compound; symmetry; case; experiment; theory; remark; result
HfZrO4; Pc; Ga on Hf's site next to Ga on Hf's site, an ordered alloy; -; HSE; some electrons of Ga_Hf–Ga_Hf(-4) may be the host's own; total spin moment for q = -4 0 μB
sillimanite (Al2O5Si); -; -; density = 3.23 g/cm³ (sillimanite, specific gravity); r²SCAN; -; "crystal density 3.24 g/cm³; formation energy ΔEcp relative to the most competing phases -1 meV atom⁻¹; cohesive energy per atom 6.46 eV per atom"
ferroelectric orthorhombic HfO2 (100) with a hexagonal ZnO (10-10) overlayer, lattice match 2; -; -; the interface of ZnO with HfO2: conduction band offset = 2.29 eV (HfO2's edge is the higher); r2SCAN+rVV10 with HSE06 band edges; -; "VBO (film relative to the substrate) 1.05 eV; CBO (film relative to the substrate) -2.47 eV"
HfSn2S6 (hafnium tin sulfide); R-3; -; -; r2SCAN+rVV10; -; effective mass of electrons 0.49 m0
NaBS2; R-3c; -; -; r²SCAN; -; "Bader partial charge averaged over Na sites 0.88 e; Bader partial charge averaged over B sites 1.78 e; Bader partial charge averaged over S sites -1.33 e"
Be2Ge2As3P; C2; Dy on Ge's site; -; r2SCAN with HSE06 band edges; 4f levels left out; "(-/0) CTL above the VBM 0.04 eV; (-/0) CTL below the CBM 1.29 eV"
La-Zr-Ta compound La3Zr5Ta2; P2/m; -; -; r²SCAN; -; calculated Eg 0.0 eV
SrGa2O4 (strontium gallium oxide); P2_1/c; calculated at 300 K; -; r²SCAN; -; "wavenumber below which vibrational modes carry 50% of the heat current 37 cm^-1; wavenumber below which vibrational modes carry 90% of the heat current 176 cm^-1"
BNRhSr; P4/nmm; -; -; r²SCAN; -; "strontium electric field gradient (Vzz) 2.56 ×10²¹ V/m²; electric field gradient asymmetry η at the strontium nucleus 0.00; Sr quadrupolar coupling magnitude 18.9 MHz; highest pure quadrupole resonance frequency of strontium 3.15 MHz; boron electric field gradient (Vzz) -2.25 ×10²¹ V/m²; electric field gradient asymmetry η at the boron nucleus 0.00"
BHf4N3; Pm-3m; -; -; HSE; -; density of states within about 0.2 eV of the Fermi energy 0.210 states/eV per atom
Ta2O5 (tantalum oxide); Cmcm; -; -; r²SCAN; -; "elastic stiffness C11 358 GPa; elastic stiffness C12 111 GPa; elastic stiffness C13 88.5 GPa; elastic stiffness C22 143 GPa; elastic stiffness C23 77.2 GPa; elastic stiffness C33 153 GPa"
Cs2CeBi2Se6 (cesium cerium bismuth selenide); C2/m; -; -; r2SCAN+rVV10; -; calculated SOC-corrected minimum direct gap 0.87 eV